{"compound": "triclinic RbZn₂(HPO₄)(PO₄)", "space_group": "P1̄", "system": "point defect Cl_O, Wyckoff position 2i (0.46, 0.73, 0.98), at the chemical potential limit that most favours the defect", "method": "r2SCAN with HSE06 band edges", "formation energy with the Fermi level at midgap [eV]": 2.00}
{"compound": "monoclinic BiIn₂GaS₆", "space_group": "P2₁/m", "system": "point defect N_S, 2e site at (0.46, 0.25, 0.73), most favorable growth conditions for the defect", "method": "r2SCAN+rVV10 with HSE06 band edges", "remark": "further charges may be stable", "formation energy with the Fermi level at midgap [eV]": 2.45}
{"compound": "LaAg3P2S8", "space_group": "C2/c", "system": "La vacancy, in the growth that favours it most", "method": "r2SCAN with HSE06 band edges", "formation energy with the Fermi level at midgap [eV]": 0.52}
{"compound": "orthorhombic AgTaS₃", "space_group": "Cmcm", "system": "point defect Ta_Ag, growth conditions giving the lowest defect formation energy", "method": "r2SCAN with HSE06 band edges", "remark": "further charges may be stable", "formation energy with the Fermi level at midgap [eV]": 3.87}
{"compound": "YF3", "space_group": "P63/m", "system": "O on F's site, in the growth that favours it most", "method": "r2SCAN with HSE06 band edges", "formation energy with the Fermi level at midgap [eV]": 0.82}
{"compound": "monoclinic BaAlF₅", "space_group": "P2₁/c", "system": "point defect Vac_F, 4e site at (0.43, 0.62, 0.45), most favorable growth conditions for the defect", "method": "r2SCAN with HSE06 band edges", "formation energy with the Fermi level at midgap [eV]": -0.84}
{"compound": "chalcopyrite ZnSiSb₂", "system": "point defect Sbᵢ, growth conditions giving the lowest defect formation energy", "method": "r2SCAN+rVV10 with HSE06 band edges", "formation energy with the Fermi level at midgap [eV]": 3.13}
{"compound": "tetragonal Ag₂MgSiTe₄", "space_group": "I4̄2m", "system": "point defect Mg_Si, growth conditions giving the lowest defect formation energy", "method": "r2SCAN+rVV10 with HSE06 band edges", "formation energy with the Fermi level at midgap [eV]": 0.93}
{"compound": "monoclinic Zn₂Si₂AsP₃", "space_group": "C2", "system": "point defect Vac_Si, growth conditions giving the lowest defect formation energy", "method": "r2SCAN with HSE06 band edges", "remark": "further charges may be stable", "formation energy with the Fermi level at midgap [eV]": 2.41}
{"compound": "monoclinic Hg(NO₃)(OH)", "space_group": "P2₁/c", "system": "point defect Hgᵢ, assuming phase equilibrium with the bulk decomposition products", "method": "r2SCAN+rVV10 with HSE06 band edges", "remark": "further charges may be stable", "formation energy with the Fermi level at midgap [eV]": 1.86}
{"compound": "triclinic InSe₃", "space_group": "P1", "system": "point defect I_Se, 1a site, fractional coordinates 0.56, 0.9, 0.86, growth limit where the defect forms most readily", "method": "r2SCAN+rVV10 with HSE06 band edges", "formation energy with the Fermi level at midgap [eV]": 1.73}
{"compound": "3R-MoS₂", "system": "point defect Re_Mo, growth conditions giving the lowest defect formation energy", "method": "r2SCAN+rVV10 with HSE06 band edges", "formation energy with the Fermi level at midgap [eV]": 0.73}
{"compound": "orthorhombic La₄NiO₈", "space_group": "Cmmm", "system": "point defect Vac_O, 4j, frac. coords. 0 0.31 0.5, atomic μ fixed by the host's decomposition phases", "method": "r2SCAN with HSE06 band edges", "remark": "further charges may be stable; By its imaginary polar vibration the perfect crystal would distort at 0 K, and these numbers are for the undistorted form", "formation energy with the Fermi level at midgap [eV]": 0.60}
{"compound": "monoclinic InAlTe₃", "space_group": "Cc", "system": "point defect Te_Al, growth conditions giving the lowest defect formation energy", "method": "r2SCAN+rVV10 with HSE06 band edges", "remark": "further charges may be stable", "formation energy with the Fermi level at midgap [eV]": 1.17}
{"compound": "tetragonal Ba₃Sn₂", "space_group": "P4₃2₁2", "system": "point defect Vac_Ba, 4a site, fractional coordinates 0.18, 0.18, 0, growth limit where the defect forms most readily", "method": "r2SCAN with HSE06 band edges", "formation energy with the Fermi level at midgap [eV]": 1.06}
{"compound": "cubic Bi₃Ga₅O₁₂", "space_group": "Ia3̄d", "system": "point defect F_O, growth conditions giving the lowest defect formation energy", "method": "r2SCAN with HSE06 band edges", "remark": "further charges may be stable", "formation energy with the Fermi level at midgap [eV]": 0.86}